Simulation summary

Calculations on Ba3Hf2SnO9 (P-3m1) with PET-OMAD-S (machine-learned potential) yield an elastic constant C44 of 101.2 GPa, a Poisson's ratio (Hill average) of 0.246, a longitudinal speed of sound in a polycrystal of 5.972 km/s, a transverse speed of sound in a polycrystal of 3.466 km/s and an elastic Debye temperature of 472.8 K.

Calculations on Li2MnCl4 (I-4) with PET-OMat-S (machine-learned potential) yield an elastic constant C44 of 7.80 GPa and a Poisson's ratio (Hill average) of 0.296.

With SevenNet-0 (machine-learned potential), we obtain for TiPtNiZn (I-4m2) (remark: doubtful: it relaxed to a cell whose proportions differ from the given one's by over 8%) an elastic constant C44 of 38.74 GPa and a Poisson's ratio (Hill average) of 0.428.

With CHGNet 0.3.0 (machine-learned potential), we obtain for Mg3ZnN2O (P4/mmm) an elastic constant C44 of 18.94 GPa, a Poisson's ratio (Hill average) of 0.343, a longitudinal speed of sound in a polycrystal of 6.078 km/s, a transverse speed of sound in a polycrystal of 2.969 km/s and an elastic Debye temperature of 442.8 K.

Calculations on ZnHg4Se2Te3 (I-4m2) (at the lattice parameters of CdHg4Se2Te3) with SevenNet-l3i5 (machine-learned potential) yield an elastic constant C44 of 18.71 GPa, a Poisson's ratio (Hill average) of 0.311, a longitudinal speed of sound in a polycrystal of 2.719 km/s, a transverse speed of sound in a polycrystal of 1.423 km/s and an elastic Debye temperature of 145.7 K.

With PET-OMat-S (machine-learned potential), we obtain for V2CSb (P63/mmc) an elastic constant C44 of 61.56 GPa, a Poisson's ratio (Hill average) of 0.319, a longitudinal speed of sound in a polycrystal of 5.630 km/s, a transverse speed of sound in a polycrystal of 2.902 km/s and an elastic Debye temperature of 405.0 K.

With SevenNet-l3i5 (machine-learned potential), we obtain for VNbCN (I41md) an elastic constant C44 of 71.53 GPa, a Poisson's ratio (Hill average) of 0.324, a longitudinal speed of sound in a polycrystal of 7.873 km/s, a transverse speed of sound in a polycrystal of 4.015 km/s and an elastic Debye temperature of 616.8 K.

Calculations on TiZrBi (P4/nmm) with PET-OMat-S (machine-learned potential) (remark: doubtful: the cell is unstable against strain in DFT) yield an elastic constant C44 of 11.28 GPa and a Poisson's ratio (Hill average) of 0.384.

Calculations on Pt2Cu4Al (R3m) with PET-OMat-S (machine-learned potential) yield an elastic constant C44 of 37.93 GPa, a Poisson's ratio (Hill average) of 0.352, a longitudinal speed of sound in a polycrystal of 4.377 km/s, a transverse speed of sound in a polycrystal of 2.094 km/s and an elastic Debye temperature of 293.9 K.

Calculations on NaMg2AlSe4 (I-42m) with PET-OMat-S (machine-learned potential) yield an elastic constant C44 of 20.99 GPa, a Poisson's ratio (Hill average) of 0.347, a longitudinal speed of sound in a polycrystal of 4.243 km/s, a transverse speed of sound in a polycrystal of 2.051 km/s and an elastic Debye temperature of 228.3 K.

With SevenNet-0 (machine-learned potential), we obtain for MgTi3Fe4 (R-3m) an elastic constant C44 of 46.73 GPa, a Poisson's ratio (Hill average) of 0.395, a longitudinal speed of sound in a polycrystal of 5.622 km/s, a transverse speed of sound in a polycrystal of 2.345 km/s and an elastic Debye temperature of 334.3 K.

Calculations on Cu2ZnTiS4 (I-4) with PET-MAD-S 1.6 (machine-learned potential) yield an elastic constant C44 of 30.86 GPa, a Poisson's ratio (Hill average) of 0.377, a longitudinal speed of sound in a polycrystal of 5.233 km/s, a transverse speed of sound in a polycrystal of 2.324 km/s and an elastic Debye temperature of 293.4 K.

With GGA-PBEsol, we obtain for ZrIrLiAl (F-43m) an elastic constant C44 of 83.21 GPa, a Poisson's ratio (Hill average) of 0.302, a longitudinal speed of sound in a polycrystal of 5.241 km/s, a transverse speed of sound in a polycrystal of 2.792 km/s and an elastic Debye temperature of 373.6 K.

Calculations on InS (P-3m1) with PET-OMAD-S+D3(BJ) (machine-learned potential) yield an elastic constant C44 of 24.96 GPa and a Poisson's ratio (Hill average) of 0.263.

With MACE-MPA-0 (machine-learned potential), we obtain for BaFe2Si (P63/mmc) an elastic constant C44 of 18.00 GPa and a Poisson's ratio (Hill average) of 0.294.

With MACE-MPA-0 (machine-learned potential), we obtain for AlRu2B2 (P4/mbm) (remark: doubtful: it relaxed to a cell whose proportions differ from the given one's by over 8%) an elastic constant C44 of 115.2 GPa and a Poisson's ratio (Hill average) of 0.353.

With GGA-PBEsol, we obtain for CrCu3Se4 (P-43m) an elastic constant C44 of 16.42 GPa, a largest spin moment on one atom of 1.247 μB, a Poisson's ratio (Hill average) of 0.295, a longitudinal speed of sound in a polycrystal of 3.388 km/s, a transverse speed of sound in a polycrystal of 1.826 km/s and an elastic Debye temperature of 220.0 K.

Calculations on MgZn4Se5 (I-4) with PET-OMat-S (machine-learned potential) yield an elastic constant C44 of 33.72 GPa, a Poisson's ratio (Hill average) of 0.300, a longitudinal speed of sound in a polycrystal of 4.311 km/s, a transverse speed of sound in a polycrystal of 2.305 km/s and an elastic Debye temperature of 264.8 K.

Calculations on CaMgTe2 (R-3m) with MACE-MPA-0 (machine-learned potential) yield an elastic constant C44 of 25.66 GPa, a Poisson's ratio (Hill average) of 0.250, a longitudinal speed of sound in a polycrystal of 4.062 km/s, a transverse speed of sound in a polycrystal of 2.346 km/s and an elastic Debye temperature of 251.1 K.

Calculations on Sr2CaInN3 (P4/mmm) with SevenNet-l3i5 (machine-learned potential) yield an elastic constant C44 of 32.77 GPa, a Poisson's ratio (Hill average) of 0.304, a longitudinal speed of sound in a polycrystal of 4.464 km/s, a transverse speed of sound in a polycrystal of 2.369 km/s and an elastic Debye temperature of 292.1 K.

With PET-OMat-S (machine-learned potential), we obtain for Mg2CuAlS4 (I-42m) an elastic constant C44 of 33.00 GPa, a Poisson's ratio (Hill average) of 0.326, a longitudinal speed of sound in a polycrystal of 6.119 km/s, a transverse speed of sound in a polycrystal of 3.109 km/s and an elastic Debye temperature of 377.2 K.

Calculations on AgRh2Si (P4/mmm) with MACE-MPA-0 (machine-learned potential) yield an elastic constant C44 of 58.84 GPa, a Poisson's ratio (Hill average) of 0.329, a longitudinal speed of sound in a polycrystal of 4.804 km/s, a transverse speed of sound in a polycrystal of 2.425 km/s and an elastic Debye temperature of 332.0 K.

Calculations on Nb3CrAl2Si2 (P3m1) with PET-OMat-S (machine-learned potential) yield an elastic constant C44 of 123.9 GPa, a Poisson's ratio (Hill average) of 0.310, a longitudinal speed of sound in a polycrystal of 6.256 km/s, a transverse speed of sound in a polycrystal of 3.285 km/s and an elastic Debye temperature of 425.3 K.

With SevenNet-l3i5 (machine-learned potential), we obtain for Ti2Zn2NiCuAl2 (P-4m2) an elastic constant C44 of 43.65 GPa, a Poisson's ratio (Hill average) of 0.408, a longitudinal speed of sound in a polycrystal of 5.024 km/s, a transverse speed of sound in a polycrystal of 1.979 km/s and an elastic Debye temperature of 276.2 K.